First-principles data

Crystal	Symmetry	Method	Remark	Result
CsAuS2	P4/mbm	PBEsol	-	unit-cell volume 227.2 Å³; number of atoms in the cell 8; volume per atom 28.40 Å³
SiGe	P63/mmc	r2SCAN	-	unit-cell volume 71.42 Å³; number of formula units Z 2
Ba2MnO4	I4/mmm	r2SCAN	-	unit-cell volume (Z = 2) 206.6 Å³
SrHgO2	P63/mmc	HSEsol	-	unit-cell volume 157.3 Å³; number of formula units Z 2
ordered InP0.8Sb0.2	Cm	PBEsol	-	unit-cell volume 540.2 Å³; number of atoms in the cell 20
Hf3Ti3NiAl2	Amm2	PBE	-	unit-cell volume (Z = 2) 326.6 Å³; volume per atom 18.14 Å³
InGa2AlSb4	P3m1	LDA	-	unit-cell volume 235.0 Å³; number of atoms in the cell 8
Co3Fe2O8	R-3m	r2SCAN+U	-	unit-cell volume (hexagonal axes, Z = 3) 386.1 Å³; volume per atom 9.900 Å³
Hf5VC6	C2/m	r2SCAN	-	unit-cell volume 284.8 Å³; number of atoms in the cell 24; volume per atom 11.87 Å³
Sn	P63/mmc	r2SCAN	-	unit-cell volume (8 atoms) 282.7 Å³
YSi2	R-3m	r2SCAN	-	unit-cell volume (hexagonal axes, 9 atoms) 188.6 Å³
AlI3	P21/c	PBE0	-	unit-cell volume 839.8 Å³; number of atoms in the cell 16
CaSn3Se4	Cmmm	r2SCAN+rVV10	-	unit-cell volume (16 atoms) 429.6 Å³
BaEuCd2	Fm-3m	PBE	-	unit-cell volume 554.4 Å³; number of formula units Z 4
SnPbSi	P3m1	SevenNet-l3i5 (machine-learned potential)	doubtful: it relaxed to a cell whose proportions differ from the given one's by over 8%	unit-cell volume (6 atoms) 199.7 Å³
LiAgScAlSe4	Aem2	HSE06	-	unit-cell volume 820.0 Å³; number of atoms in the cell 32
HgTe	P-3m1	r2SCAN+D3(BJ)	-	unit-cell volume 137.1 Å³; number of atoms in the cell 4
Cs2LiGaF6	P-3m1	r2SCAN	-	unit-cell volume (Z = 1) 169.7 Å³; volume per atom 16.97 Å³
CaPb	P4/mmm	PBEsol	-	unit-cell volume (Z = 1) 57.36 Å³
Ta5N6	P63/mcm	PET-OMAD-S (machine-learned potential)	-	unit-cell volume 239.1 Å³; number of atoms in the cell 22
BaGa2B2O7	Cmcm	r2SCAN	-	unit-cell volume (Z = 4) 593.8 Å³
Cd4BeTe5	I-4	HSE06	-	unit-cell volume (Z = 2) 644.2 Å³
WS3	P4/ncc	PBE+D3(BJ)	-	unit-cell volume 374.6 Å³; number of formula units Z 4
In2GaAlSe6	R3	PBEsol	-	unit-cell volume (hexagonal axes, 30 atoms) 690.4 Å³; volume per atom 23.01 Å³